DFT-r2SCAN predicts that LaPd4CuIn2 (space group R-3m) has a width of hyperbolic range of 0.00 eV and a mean interband ε2 from 800 to 2500 nm of 42. DFT-r2SCAN gives Mg4Ni3In8 (space group P-4m2) a width of hyperbolic range of 0.00 eV and a mean interband ε2 from 800 to 2500 nm of 59. DFT-r2SCAN gives ScHf2Rh2 (space group Cmcm) a width of hyperbolic range of 0.00 eV and a mean interband ε2 from 800 to 2500 nm of 46. DFT-r2SCAN gives NiCu3Ga2 (space group C2/m) a width of hyperbolic range of 0.00 eV and a mean interband ε2 from 800 to 2500 nm of 34. DFT-r2SCAN gives Mg3PdAu (space group Cmcm) a width of hyperbolic range of 0.00 eV and a mean interband ε2 from 800 to 2500 nm of 39. DFT-r2SCAN gives Ba3In2Si2 (space group Immm) a width of hyperbolic range of 0.25 eV and a mean interband ε2 from 800 to 2500 nm of 9.9. DFT-r2SCAN predicts that Pd5Al2 (space group Ibam) has a width of hyperbolic range of 0.00 eV and a mean interband ε2 from 800 to 2500 nm of 38. DFT-r2SCAN predicts that Hf2MoIr (space group P4/mmm) has a width of hyperbolic range of 0.00 eV and a mean interband ε2 from 800 to 2500 nm of 45. DFT-r2SCAN predicts that DyNiSb2 (space group P4/nmm) has a width of hyperbolic range of 0.00 eV and a mean interband ε2 from 800 to 2500 nm of 38. DFT-r2SCAN gives Sr2Ag3Ga (space group Fmmm) a width of hyperbolic range of 0.00 eV and a mean interband ε2 from 800 to 2500 nm of 28. DFT-r2SCAN gives NiAl (space group C2/m) a width of hyperbolic range of 0.00 eV and a mean interband ε2 from 800 to 2500 nm of 34. DFT-r2SCAN predicts that Ni4AlAs3 (space group P-6m2) has a width of hyperbolic range of 0.00 eV and a mean interband ε2 from 800 to 2500 nm of 35. DFT-r2SCAN gives Sc4Cu2In5 (space group P2/m) a width of hyperbolic range of 0.00 eV and a mean interband ε2 from 800 to 2500 nm of 37. DFT-r2SCAN predicts that Sr2Ag2Zn15 (space group R-3m) has a width of hyperbolic range of 0.00 eV and a mean interband ε2 from 800 to 2500 nm of 57. DFT-r2SCAN predicts that SrCa4Rh (space group Immm) has a width of hyperbolic range of 0.00 eV and a mean interband ε2 from 800 to 2500 nm of 25. DFT-r2SCAN predicts that Mg3RhPd2 (space group P4/mmm) has a width of hyperbolic range of 0.00 eV and a mean interband ε2 from 800 to 2500 nm of 34. DFT-r2SCAN predicts that MnPt6Al (space group P4/mmm) has a width of hyperbolic range of 0.00 eV and a mean interband ε2 from 800 to 2500 nm of 34. DFT-r2SCAN predicts that NbIr4Al5 (space group P4/mmm) has a width of hyperbolic range of 0.00 eV and a mean interband ε2 from 800 to 2500 nm of 30. DFT-r2SCAN predicts that Ca2Ag4Zn3Al (space group P-4m2) has a width of hyperbolic range of 0.00 eV and a mean interband ε2 from 800 to 2500 nm of 42. DFT-r2SCAN predicts that Sr2Ir2Zn (space group Immm) has a width of hyperbolic range of 0.00 eV and a mean interband ε2 from 800 to 2500 nm of 20. DFT-r2SCAN gives Ti5PtSb3 (space group P63/mcm) a width of hyperbolic range of 0.00 eV and a mean interband ε2 from 800 to 2500 nm of 40. DFT-r2SCAN predicts that Y5ScIr6 (space group Cmmm) has a width of hyperbolic range of 0.00 eV and a mean interband ε2 from 800 to 2500 nm of 47. DFT-r2SCAN gives Ag2GaSn (space group P4/mmm) a width of hyperbolic range of 0.00 eV and a mean interband ε2 from 800 to 2500 nm of 19. DFT-r2SCAN gives Ca3Pd8Ag (space group R3m) a width of hyperbolic range of 0.00 eV and a mean interband ε2 from 800 to 2500 nm of 40. DFT-r2SCAN predicts that Nb4Pt (space group C2/m) has a width of hyperbolic range of 0.00 eV and a mean interband ε2 from 800 to 2500 nm of 72. DFT-r2SCAN gives Sc3InN2 (space group P63/mmc) a width of hyperbolic range of 0.52 eV and a mean interband ε2 from 800 to 2500 nm of 14. DFT-r2SCAN gives Yb3Cu6Sn5 (space group Immm) a width of hyperbolic range of 0.00 eV and a mean interband ε2 from 800 to 2500 nm of 39.